Calculated properties

ScMnAu$_{4}$ in P4/mmm, #123
functional: DFT (LDA)
remark: other calculations of this phase find no net moment
magnetic moment: 3.78 μB per formula unit

LaCeMn2Al6 in Fm-3m
functional: WC
magnetic moment: 0.00 μB per formula unit

WO3 in P6/m
functional: r2SCAN+U
magnetic moment: 0.00 μB per formula unit

BiCdF$_{6}$ in P$\bar{3}$1c, #163
functional: DFT-r2SCAN
magnetic moment: 0.00 μB per formula unit